Calculated properties

DFT-HSE06 gives In7GaAs8 (space group I-4m2) a calculated widest gap near the Fermi level of 0.374 eV and a calculated gap between filled and empty levels of 0.374 eV.
In the lab, undoped SrSnO3 (perovskite, Pnma) shows an optical gap of 4.06 eV. DFT-HSE06 predicts that selenium replacing tin in SrSnO3 (strontium stannate) (space group Imma) (1 in 6) has a calculated widest gap near the Fermi level of 2.658 eV and a calculated gap between filled and empty levels of 2.658 eV.
r2SCANh predicts that neutral antisite gallium on the indium sublattice (site 2 of 2) in ordered In0.375Ga0.625As (space group Fmm2) (32-atom cell) has a calculated widest gap near the Fermi level of 0.870 eV and a calculated gap between filled and empty levels of 0.870 eV.
DFT-HSE06 gives oxygen replacing nitrogen (next to 4 Sc and 2 Y) in ordered YSc1.5In0.5N3 (space group P2/m) (1 in 12) a calculated widest gap near the Fermi level of 1.570 eV and a calculated gap between filled and empty levels of 0.000 eV.